Calculated properties

r2SCAN meta-GGA gives NbO2I in Ama2 a m*_DOS,e of 0.95 mₑ, a minimum directional electron effective mass of 0.39 mₑ, an electron effective mass in the heaviest direction of 5.44 mₑ, a splitting between the lowest and next conduction bands at the conduction band minimum of 0.41 eV, a valence-band DOS effective mass of 1.80 mₑ and a smallest principal effective mass of holes of 0.46 mₑ.
r2SCAN meta-GGA predicts that double perovskite Cs2NaSbCl6 in Fm-3m has a m*_DOS,e of 1.629 mₑ, a minimum directional electron effective mass of 0.641 mₑ, an electron effective mass in the heaviest direction of 0.641 mₑ, a splitting between the lowest and next conduction bands at the conduction band minimum of 0.97 eV, a valence-band DOS effective mass of 8.812 mₑ and a smallest principal effective mass of holes of 2.694 mₑ.
r2SCAN+rVV10 predicts that half-Heusler ZrRhBi has a m*_DOS,e of 3.65 mₑ, a minimum directional electron effective mass of 1.29 mₑ, an electron effective mass in the heaviest direction of 1.29 mₑ, a splitting between the lowest and next conduction bands at the conduction band minimum of 0.38 eV, a valence-band DOS effective mass of 1.61 mₑ and a smallest principal effective mass of holes of 0.53 mₑ.
r2SCAN meta-GGA gives Na2TlBO3 in Pmmn a m*_DOS,e of 1.60 mₑ, a minimum directional electron effective mass of 0.31 mₑ, an electron effective mass in the heaviest direction of 4.75 mₑ, a splitting between the lowest and next conduction bands at the conduction band minimum of 0.00 eV, a valence-band DOS effective mass of 1.94 mₑ and a smallest principal effective mass of holes of 0.41 mₑ.